DFT results

## ScNi2B in P6222
r2SCAN meta-GGA results
absolute value of eQV_zz/h at the nickel nucleus: 4.23 MHz
highest Ni NQR frequency: 2.37 MHz
zz component of the B electric-field-gradient tensor in its principal axis system: 0.88 ×10²¹ V/m²
boron electric field gradient (EFG) asymmetry parameter: 0.31
absolute value of eQV_zz/h at the boron nucleus: 0.861 MHz
highest B NQR frequency: 0.437 MHz

## FePdSi in #189
r2SCAN meta-GGA results
cell volume per atom: 13.0 Å^3/atom

## Li₂MnBr₂Cl₂ in #65, 1 + 1 superlattice
SevenNet-l3i5 (machine-learned potential) results
Debye temperature from elastic constants: 227.4 K

## AgGaTeSe in #9, point defect Sr(Ag)
r²SCAN+rVV10 with HSE06 band edges results
(+/0) level relative to the valence band maximum: 1.28 eV
(+/0) level's depth below the conduction band minimum: 0.01 eV

## YGaSnSi in #123, +1% biaxial strain in the (110) plane
SG4 results
remark: doubtful
DOS near E_F (about ±0.2 eV): 0.405 states/eV per atom

## stannite Cu2HgGeS4 in I-42m, Mg on Cu's site, in the growth that favours it most
r²SCAN with HSE06 band edges results
remark: further charges may be stable
E_f(q = +1, E_F = E_VBM): -0.08 eV
E_f(q = 0, E_F = E_VBM): 1.00 eV

## Ti₃W₂N₆ in #166
r2SCAN meta-GGA results
ρ: 8.63 g/cc
E_coh: 6.44 eV per atom
D(E_F): 0.48 per eV per atom

## double perovskite Ba₂CaTeO₆, electrons
r²SCAN with spin–orbit coupling results
thermoelectric power at 600 K and a carrier density of 1e+18 cm⁻³: -492 μV K⁻¹
thermoelectric power at 600 K and a carrier density of 1e+19 cm⁻³: -297 μV K⁻¹
thermoelectric power at 600 K and a carrier density of 1e+20 cm⁻³: -124 μV K⁻¹
thermoelectric power at 600 K and a carrier density of 1e+21 cm⁻³: -60 μV K⁻¹

## chalcopyrite AgAlSe2 in I-42d, Ho on Ag's site
r²SCAN with HSE06 band edges results
remark: further charges may be stable; 4f levels left out
(2+/0) level relative to the valence band maximum: 1.88 eV
(2+/0) level's depth below the conduction band minimum: 0.42 eV

## In₃AlN₃Sb in #156
HSE06 hybrid DFT results
formation energy: 0.07 eV per atom

## Sn₃HfS₃Se₅ in #156, +1% biaxial strain in the (0001) plane
r²SCANh results
absorption edge at α = 10 μm⁻¹: 2.494 eV
optical reflectivity at a wavelength of 589 nm: 29.05 %
index of refraction n for 589 nm light: 3.338
extinction coefficient at 589 nm: 0.051
index of refraction n for 193 nm light: 2.495
extinction coefficient at 193 nm: 2.182

## KBaNbS₄ in #62
an optimally tuned hybrid (PBE-based, with a spin-orbit correction) results
offset of the lowest direct gap above the band gap, calculated with the optimally tuned hybrid: 0.00 eV

## GeP in #160, sheet, 4 layers
HSE12 results
remark: doubtful
surface electron affinity χ: 4.31 eV

## non-crystalline Zr₀.₆₇Cu₀.₃₃
r2SCAN meta-GGA results
remark: a learned potential made the glass; this method failed its lab check
total thermal conductivity at 300 K: 5.22 W m-1 K-1
electron thermal conductivity at 300 K: 4.60 W m-1 K-1
κ_L(300 K): 0.62 W m-1 K-1

## Ta₂CrFe₂Ru in #12
mBEEF results
remark: doubtful
DOS near E_F (about ±0.4 eV): 0.997 states/eV per atom
spin polarization near E_F: -14.69 %
maximum local spin moment: 1.819 Bohr magnetons

## sinoite (Si₂N₂O), B(Si)-F(O) pair
HSE06 hybrid DFT results
remark: B_Si–F_O(-2) is lower with its parts further apart; the host may rearrange around B_Si–F_O(-2)
(0/2-) level relative to the valence band maximum: 6.02 eV
(0/2-) level's depth below the conduction band minimum: 0.59 eV

## Mg₂B in #160
r2SCAN meta-GGA results
B 2p projected DOS at the Fermi level (states/eV per B atom): 0.23

## SrSb₂ in #35
r²SCAN+rVV10 results
reflectance (λ = 450 nm): 46 %
reflectance (λ = 550 nm): 49 %
reflectance (λ = 633 nm): 48 %
reflectance (λ = 650 nm): 48 %

## 2H-ZnS, point defect Al(Zn)
r²SCAN with HSE06 band edges results
(+/0) level relative to the valence band maximum: 3.40 eV
(+/0) level's depth below the conduction band minimum: 0.04 eV
measured: ZnS (phase not stated): defect level below the conduction band = 74 meV, or 0.074 eV (for Al, donor, cation site)

## IBr₃Cl₂ in #15
r²SCAN+rVV10 results
distance to the convex hull: 59 meV atom⁻¹
E_coh: 1.53 eV per atom
ρ: 3.76 g/cc
formation enthalpy with spin-orbit coupling: -0.110 eV per atom

## Cs₂Ba₂O₃ in #166
AFQMC on cohesion (against r²SCAN) results
change in cohesive energy on going from DFT to auxiliary-field QMC: -0.06 eV per atom

## CdMnH₂F₈ in #12
r²SCAN+U+rVV10 results
computed lowest direct bandgap: 3.59 eV

## NaPSe3 in C2/m
GGA-PBEsol results
softest optical mode frequency at q = 0 (negative if unstable): 33.48 cm-1
orientationally averaged electronic relative permittivity ε_r,∞: 8.652
isotropically averaged refractive index n(λ → ∞): 2.941

## α-quartz GeO₂, Y(Ge)-V(O) pair
HSE06 hybrid DFT results
remark: Y_Ge can rearrange into a lower defect
association energy (positive means attraction) for Y(Ge)[-] + V(O)[2+] ⇌ (Y(Ge)–V(O))[+]: 2.68 eV

## Na₄CrTi₃S₈ in #160
r2SCAN meta-GGA results
distance to the convex hull: 12 meV atom⁻¹
E_coh: 4.35 eV per atom
ρ: 3.10 g/cc

## NiAs-type TiAs
r2SCAN meta-GGA results
formation energy: -1.05 eV per atom

## Tl₂ZnSe₄ in #82
r²SCAN+rVV10 results
distance to the convex hull: 45 meV atom⁻¹
E_coh: 2.86 eV per atom
ρ: 6.80 g/cc
formation enthalpy with spin-orbit coupling: -0.400 eV per atom

## Mg₂(SeO₃)F₂ in #62
r2SCAN meta-GGA results
44 component of the elastic stiffness tensor in Voigt notation: 52.3 GPa
55 component of the elastic stiffness tensor in Voigt notation: 49.4 GPa
66 component of the elastic stiffness tensor in Voigt notation: 56.6 GPa

## C₁₄H₂₆NiO₆ in #2
r²SCAN+rVV10 results
zz component of the Ni electric-field-gradient tensor in its principal axis system: 5.69 ×10²¹ V/m²
nickel electric field gradient (EFG) asymmetry parameter: 0.34
absolute value of eQV_zz/h at the nickel nucleus: 22.3 MHz
highest Ni NQR frequency: 11.3 MHz

## In₀.₃₆Al₀.₂₆Ga₀.₂₄Sn₀.₁₄O₁.₅₇ glass
r²SCAN+rVV10 results
remark: a learned potential made the glass
electronic dielectric constant: 3.79
ε_s: 12.9

## GdY₂Mg₃ZnTl₂ in #38
r2SCAN meta-GGA results
Mg–Zn nearest-neighbor distance: 2.87 Å
Mg–Tl nearest-neighbor distance: 2.93 Å
Y–Zn nearest-neighbor distance: 3.10 Å
Gd–Zn nearest-neighbor distance: 3.11 Å

## Cu₂PuCl₆ in #14
r²SCAN+U+rVV10 results
magnetisation μ_0M: 0.22 T